| compound | space group | method | average Bader charge of K [e] | average Bader charge of Na [e] | average Bader charge of Ti [e] | average Bader charge of F [e] |
|---|---|---|---|---|---|---|
| trigonal F6 K1 Na1 Ti1 | P312 | DFT (r2SCAN) | 0.93 | 0.91 | 2.54 | -0.73 |